First-principles data

When tetragonal ThRhBC [P4/nmm] is calculated with r2SCAN, the formation energy is -0.74 eV/atom. When trigonal NaGeAsTe<sub>3</sub> [P3m1] is calculated with r2SCAN+rVV10, the density is 5.54 g/cm³, the energy above competing phases is 53 meV/atom and the cohesive energy is 2.91 eV/atom.